Computed values

| compound | space group | system | theory | ΔHf of the defect at EF = E_VBM + Eg/2 in its most favorable growth limit [eV] | acceptor-related photoluminescence band maximum ħω_max [eV] |
|---|---|---|---|---|---|
| BaCu2GeSe4 | P3_121, no. 152 | As-for-Se substitution (As_Se) | the study of a defect (r2SCAN, against HSE06's band edges) | 0.89 | 0.70 |